Calculated properties

## trigonal ordered Ba₀.₅Ca₀.₅OHCl (space group No. 156)
r2SCAN results
hole mass (in the ab plane): 13 m_e
hole mass (along c): 7.1 m_e

## ScInF4 (space group C2/c)
r2SCAN results
distance to the next valence band: 1.81 eV

## Ba₂Ta₇.₅Nb₇.₅O₃₂ (space group No. 148), random alloy
r2SCAN results
mean sizes of spin moments in atomic spheres (Nb): 0.05 μB

## hexagonal barium nickelate (BaNiO₃) (space group No. 186), (0001) biaxial strain, ε_∥ = +2%, ε_⊥ = 0
TASK results
theoretical smallest direct gap: 1.775 eV

## orthorhombic Ba₂(AsO₄)Cl (space group No. 57)
r2SCAN results
shear modulus: 25 GPa
Young's modulus: 63 GPa

## (010) orthorhombic SrCa₂GeI₂ surface (space group No. 70), slab: large
the study of adsorption in HSE06 (starting from r2SCAN+rVV10's structures) results
adsorption energy of CO by HSE06: -0.61 eV

## hexagonal IrAl₂ intermetallic (space group No. 189)
LDA results
density of states within about 0.2 eV of the Fermi level: 0.236 states/eV per atom

## orthorhombic zirconium ruthenium oxide ZrRu₃O₈ (space group No. 71)
HSE12s+SOC results
remark: doubtful
theoretical smallest direct gap: 1.128 eV